First-principles data

Task: estimate the RPA+ on HSE06's orbitals result for Al migration by the interstitial mechanism in InP (zinc-blende, charge +3).
Answer: migration energy E_m for 3D transport 1.59 eV

Q: What does LDA give for Sr2MgIn3 (Cm)?
A: The electronic density of states near the Fermi level (within about 0.2 eV) is 0.435 states/eV per atom.

Task: estimate the r2SCAN result for stannic pyrophosphate (P-1) (300 K).
Answer: single-grain lattice thermal conductivity κ_l (a axis, 100 nm grain) 3.2 W/mK, κ_L ∥ b (within one 100 nm grain) 3.0 W/mK and intragranular κ_lat along the c axis (grain size 100 nm) 2.6 W/mK

Task: estimate the r2SCAN result for the (100) surface of La2MgCo (C2/m) (ending in Mg over La).
Answer: change in distance of the outermost Mg atoms from the slab midplane on relaxation -0.22 angstrom